Computed values

Crystal & Space group & System & Functional & Result \\
\hline
cubic ordered In$_{0.75}$Al$_{0.25}$Sb & P$\bar{4}$3m & magnesium substitutional on indium (Mg$_\text{In}$) & hybrid DFT (HSE06) & acceptor ionization energy (0/-1) 0.02 eV; E$_{CBM}$ - E(0/-1) 0.81 eV \\
tetragonal Ag$_2$BeGeS$_4$ & I$\bar{4}$ & iron substitutional on germanium (Fe$_\text{Ge}$) & hybrid DFT (HSE06) & acceptor ionization energy (0/-1) 0.49 eV; E$_{CBM}$ - E(0/-1) 2.17 eV; E(-1/-2) - E$_{VBM}$ 2.09 eV; E$_{CBM}$ - E(-1/-2) 0.57 eV \\